Calculated properties

compound & space group & method & magnetic moment per formula unit [μB] \\
\hline
monoclinic Bi₂LiSbO₆ & P2₁/c & DFT-r2SCAN & 0.00 \\